{"formula": "rhombohedral AgInO2(11-20)/cubic Li2O(111) interface", "xc": "r²SCAN+rVV10 with HSE06 band edges", "valence offset (film less substrate) [eV]": 0.68, "conduction offset (film less substrate) [eV]": -4.37}
{"formula": "hexagonal CdSe(10-10)/cubic ZrO2(111) interface", "xc": "r²SCAN+rVV10 with HSE06 band edges", "valence offset (film less substrate) [eV]": 2.37, "conduction offset (film less substrate) [eV]": -1.16}